[VASP (PBE+U)] 1000 nm Ga19In17N36 layer (doping level 1E17/cm³) containing Hg impurities: level above the valence edge = 0.7167 eV, open-circuit voltage = 1.35 V